First-principles data

Mg-Pt-Ag-Au compound Mg$_{4}$Pt$_{2}$AgAu (R$\bar{3}$m)
functional: r2SCAN meta-GGA
electronic density of states at the Fermi level N(E$_{F}$): 0.30 per eV per atom

Hf-Co-Al compound HfCoAl$_{3}$ (Pnma)
functional: r2SCAN meta-GGA
electronic density of states at the Fermi level N(E$_{F}$): 0.55 per eV per atom

Zr-Ru-Cu compound Zr$_{5}$Ru$_{4}$Cu (P4/mmm)
functional: r2SCAN meta-GGA
electronic density of states at the Fermi level N(E$_{F}$): 0.41 per eV per atom

Mg2VRh3 (P4/mmm)
functional: r2SCAN meta-GGA
electronic density of states at the Fermi level N(E$_{F}$): 0.64 per eV per atom

Ti-Ir-Zn compound Ti$_{3}$Ir$_{4}$Zn (Pmma)
functional: r2SCAN meta-GGA
electronic density of states at the Fermi level N(E$_{F}$): 0.76 per eV per atom

HfTiCAs (P$\bar{6}$m2)
functional: r2SCAN meta-GGA
electronic density of states at the Fermi level N(E$_{F}$): 0.63 per eV per atom

cobalt tin boride (Co$_{6}$Sn$_{4}$B) (P6$_{3}$/mmc)
functional: r2SCAN meta-GGA
electronic density of states at the Fermi level N(E$_{F}$): 0.37 per eV per atom

scandium manganese gallium carbide (Sc$_{2}$Mn$_{4}$Ga$_{3}$C$_{3}$) (C2/c)
functional: r2SCAN meta-GGA
electronic density of states at the Fermi level N(E$_{F}$): 0.33 per eV per atom

NbRu4Ga3 (Pmmm)
functional: r2SCAN meta-GGA
electronic density of states at the Fermi level N(E$_{F}$): 0.46 per eV per atom

Tl2UTe3 (C2/m)
functional: r2SCAN+rVV10
electronic density of states at the Fermi level N(E$_{F}$): 0.17 per eV per atom

ytterbium chloride (Yb$_{8}$Cl$_{17}$) (C2/c)
functional: r2SCAN meta-GGA
electronic density of states at the Fermi level N(E$_{F}$): 0.92 per eV per atom

KPtUS3 (Cmcm)
functional: r2SCAN meta-GGA
electronic density of states at the Fermi level N(E$_{F}$): 0.43 per eV per atom

La8IrGa2 (C2/m)
functional: r2SCAN meta-GGA
electronic density of states at the Fermi level N(E$_{F}$): 0.83 per eV per atom

Y2Bi (Pnma)
functional: r2SCAN+rVV10
electronic density of states at the Fermi level N(E$_{F}$): 0.49 per eV per atom

Nb-Ir-Zn compound NbIr$_{4}$Zn$_{3}$ (P4/mmm)
functional: r2SCAN meta-GGA
electronic density of states at the Fermi level N(E$_{F}$): 0.21 per eV per atom

Ba-Ir-Zn-Ga compound BaIrZnGa$_{2}$ (P4/mmm)
functional: r2SCAN meta-GGA
electronic density of states at the Fermi level N(E$_{F}$): 0.61 per eV per atom

CaPd2Si3 (C2/m)
functional: r2SCAN meta-GGA
electronic density of states at the Fermi level N(E$_{F}$): 0.30 per eV per atom

Y-Zn-Sn compound Y$_{4}$ZnSn$_{3}$ (Pmm2)
functional: r2SCAN meta-GGA
electronic density of states at the Fermi level N(E$_{F}$): 0.62 per eV per atom

τ7-Fe$_{2}$Al$_{3}$Si$_{3}$
functional: r2SCAN meta-GGA
electronic density of states at the Fermi level N(E$_{F}$): 0.24 per eV per atom

TiCoIr2 (P4/mmm)
functional: r2SCAN meta-GGA
electronic density of states at the Fermi level N(E$_{F}$): 0.73 per eV per atom

Sr3Pd6As4P2 (Immm)
functional: r2SCAN meta-GGA
electronic density of states at the Fermi level N(E$_{F}$): 0.37 per eV per atom

Ca-Pd-In-Al compound Ca$_{2}$Pd$_{5}$InAl$_{2}$ (P4/mbm)
functional: r2SCAN meta-GGA
electronic density of states at the Fermi level N(E$_{F}$): 0.36 per eV per atom

yttrium tin antimonide (Y$_{4}$SnSb$_{2}$) (I$\bar{4}$2d)
functional: r2SCAN+rVV10
electronic density of states at the Fermi level N(E$_{F}$): 0.48 per eV per atom

Sc2Cu3Ga (Fmmm)
functional: r2SCAN meta-GGA
electronic density of states at the Fermi level N(E$_{F}$): 0.60 per eV per atom